{"compound": "HfTi3Co2Au2", "space_group": "Cm", "system": "at p = 5 GPa", "method": "WC", "density of states within about 0.4 eV of the Fermi level [states/eV per atom]": 0.850}
{"compound": "Cr2Ga", "space_group": "I4/mmm", "method": "DFT (PBEsol)", "density of states within about 0.4 eV of the Fermi level [states/eV per atom]": 0.791}
{"compound": "WAl5", "space_group": "P6322", "method": "OFR2", "density of states within about 0.4 eV of the Fermi level [states/eV per atom]": 0.199}
{"compound": "Ti2TaAlIr4Co8", "space_group": "Fmm2", "method": "DFT (PBEsol)", "density of states within about 0.4 eV of the Fermi level [states/eV per atom]": 1.143, "spin polarisation near the Fermi level [%]": -14.62, "largest spin moment on one atom [μB]": 0.596}
{"compound": "Y6P3TeS2", "space_group": "C2/m", "system": "applied [100]–[010] shear of +2.25%", "method": "r2SCAN meta-GGA", "density of states within about 0.4 eV of the Fermi level [states/eV per atom]": 0.328, "energy relative to the unstrained cell [meV/atom]": 2.185, "shear stress [GPa]": 1.326}
{"compound": "TaW2Mo", "space_group": "Fm-3m", "system": "neutral vacancy on the Mo sublattice, 32-atom supercell", "method": "DFT (PBEsol)", "density of states within about 0.4 eV of the Fermi level [states/eV per atom]": 0.586}
{"compound": "Zr5P2Se4", "space_group": "C2/m", "system": "Hf replacing Zr (site 1 of 3), site fraction 1/15", "method": "r2SCAN+D3(BJ)", "density of states within about 0.4 eV of the Fermi level [states/eV per atom]": 0.322}
{"compound": "Sc2Cu9Ga", "space_group": "P4/mmm", "system": "on the lattice of Sc2Co9Ga", "method": "PBEsol+SOC", "density of states within about 0.4 eV of the Fermi level [states/eV per atom]": 0.558}